Computed values

We ran r2SCAN on Al₂AuNiLa (P4/nmm) and found that its calculated band-gap energy (incl. SOC) is 0.00 eV.
When Sc2CoGa2 (C2/m) is calculated with r2SCAN, the magnetization M is 0.00 Bohr magnetons per atom.
When the (001) facet of RhScZnO₄ (Imma) (top layer a half-occupied layer of Rh₂O₄, then Zn) is calculated with r2SCAN, the filled surface-state position with respect to the VB maximum is 0.44 eV, the bulk CBM minus lowest unoccupied surface-state energy is 0.32 eV and the average surface stress (fxx + fyy)/2 (positive in tension) is -0.2 N/m.
We ran r2SCAN+U on GaFe₄Y₃O₁₂ (I-42d) and found that its Ga–O nearest-neighbor distance is 1.85 angstrom, its Fe–O nearest-neighbor distance is 1.87 angstrom and its Y–O nearest-neighbor distance is 2.35 angstrom.
When 1L-PtSeTe/1L-WSi₂N₄ is calculated with r2SCAN+rVV10, the Eb is 16.57 meV/Å^2, the separation between the two sheets is 3.595 angstrom and the interface dipole potential step is 0.184 eV.
We ran r2SCAN+rVV10 on CsAuPuTe3 (P21/m) and found that its EFG tensor eigenvalue Vzz for Cs is 3.72 ×10²¹ V/m², its EFG asymmetry (Cs) is 0.36, its Cs NQCC (absolute value) is 0.309 MHz and its frequency of the uppermost Cs NQR line is 0.065 MHz.
When the (001) facet of TiCu₂Li₂S₄ (I-42m) (22.5 Å thick) is calculated with HISS, the calculated Eg^dir is 3.295 eV.
We ran r2SCAN on Cu₅Ni (C2/m) and found that its volume per atom is 11.2 Å3/atom.
When electrons in SrN₆ (Fddd) is calculated with r2SCAN + spin-orbit coupling, the 900 K Seebeck coefficient when doped to 1e+18 carriers per cubic centimeter is -643 μV/K, the 900 K Seebeck coefficient when doped to 1e+19 carriers per cubic centimeter is -446 μV/K, the 900 K Seebeck coefficient when doped to 1e+20 carriers per cubic centimeter is -254 μV/K and the 900 K Seebeck coefficient when doped to 1e+21 carriers per cubic centimeter is -102 μV/K.
When Pmmn Ag3Sn(100) on Cmcm KCuO2(110) is calculated with r2SCAN+rVV10, the shortest interatomic distance across the interface is 2.12 angstrom and the interfacial dipole energy is 1.81 eV.
When lithium on the beryllium site in BeNa₂B₂O₅ (C2/c) is calculated with r2SCAN with HSE06 band edges (remark: further charges may be stable), the no-phonon line energy for electron trapping by the defect in charge state 0 is 4.13 eV, the E_rel (e⁻ capture at q = 0) is 1.48 eV, the avg. phonon energy (e⁻ capture at q = 0) is 97 meV, the lower-bound estimate of the Huang–Rhys parameter S for electron trapping in charge state 0 is 15.3, the classical activation energy for non-radiative electron capture by a centre of charge 0 is 1.18 eV and the Eem (radiative e⁻ capture, initial charge 0) is 2.65 eV.
We ran PBEsol on Mo₂C (P-31m) and found that its ρ(300 K) is 41.1 micro-ohm cm. Experimentally, Mo2C (hexagonal, P63/mmc) has a resistivity of 100 μΩ cm.
We ran r2SCAN + spin-orbit coupling on electrons in Ca5SeS4 (C2/m) and found that its 900 K Seebeck coefficient when doped to 1e+18 carriers per cubic centimeter is -646 μV/K, its 900 K Seebeck coefficient when doped to 1e+19 carriers per cubic centimeter is -448 μV/K, its 900 K Seebeck coefficient when doped to 1e+20 carriers per cubic centimeter is -254 μV/K and its 900 K Seebeck coefficient when doped to 1e+21 carriers per cubic centimeter is -90 μV/K.
When Mn₃SiC (Cmcm) is calculated with r2SCAN, the unscreened Drude ħω_p is 3.27 eV, the lowest unscreened intraband plasma energy over electric-field directions is 2.40 eV, the lowest-energy plasmon is 21.95 eV, the percentage of solar radiation absorbed by an opaque slab is 46 %, the T_lum (film thickness 10 nm) is 24 % and the hyperbolic window width is 0.00 eV.
When AgBi₆O₂₀P₄ (P-1) is calculated with r2SCAN shifted to the HSE06 gap, the calculated E_onset − Eg is 0.13 eV, the direct optical absorption onset E_onset at 10 μm⁻¹ is 5.37 eV, the linear absorption coefficient (direct transitions, 589 nm) is 5.1 per μm and the ideal solar cell efficiency η (thickness L = 0.5 μm, direct absorption) is 21.5 %.
When the nitrogen-niobium pair (N_S–Nb_W) in 2H-WS₂ (P6₃/mmc) is calculated with HSE06 (remark: shallow levels aren't counted), the highest stable charge state is 0 e and the min. stable charge state is -2 e.